Computed values

Crystal, Symmetry, System, Method, Result
YPtAl, No. 62, -, r2SCAN, density 8.78 g/cm³; energy above competing phases -71 meV/atom; cohesive energy 5.71 eV/atom; states at Fermi level 0.47 per eV per atom
Hg2CuTi-type Ti₂MnAl, -, -, PBE, density 4.85 g/cm³; energy above competing phases 84 meV/atom; cohesive energy 4.71 eV/atom; states at Fermi level 0.22 per eV per atom
RhSBr, Pmmn, -, optB86b-vdW, density 5.43 g/cm³; energy above competing phases 29 meV/atom
LuNbOs₂, No. 123, -, r2SCAN, density 15.67 g/cm³; energy above competing phases -20 meV/atom; cohesive energy 7.14 eV/atom; states at Fermi level 0.18 per eV per atom
LaHfIr₂, No. 63, no spin, r2SCAN+rVV10, density 14.24 g/cm³; cohesive energy 7.37 eV/atom; states at Fermi level 0.53 per eV per atom
Tl₂HfBr₆, No. 14, no spin, PBE, density 5.29 g/cm³; cohesive energy 3.31 eV/atom
Ag₂In, No. 62, no spin, r2SCAN, density 9.69 g/cm³; cohesive energy 2.75 eV/atom; states at Fermi level 0.28 per eV per atom
Li₂MnReO₆, No. 148, -, r2SCAN, density 6.07 g/cm³; cohesive energy 5.11 eV/atom
AgHgAuS₂, No. 15, -, r2SCAN+rVV10, density 8.32 g/cm³; cohesive energy 2.93 eV/atom
Cs₂B₆H₆, No. 225, -, r2SCAN, density 2.55 g/cm³; energy above competing phases 28 meV/atom; cohesive energy 4.12 eV/atom
TlNbCl₃, No. 174, -, r2SCAN+U, density 5.20 g/cm³; energy above competing phases 151 meV/atom
Cs2CdBr4, P21/m, -, r2SCAN+rVV10, density 4.25 g/cm³; cohesive energy 2.90 eV/atom
Hf₂FeNi, No. 225, -, r2SCAN, density 12.34 g/cm³; energy above competing phases 97 meV/atom; cohesive energy 5.76 eV/atom; states at Fermi level 0.89 per eV per atom
RbLiF2, C2/c, -, r2SCAN, density 3.48 g/cm³; energy above competing phases 4 meV/atom; cohesive energy 4.04 eV/atom
Sr2CrOsO6, R-3, -, r2SCAN+U, density 7.16 g/cm³
CuThON, No. 160, -, r2SCAN+rVV10, density 7.75 g/cm³; energy above competing phases 282 meV/atom; cohesive energy 6.40 eV/atom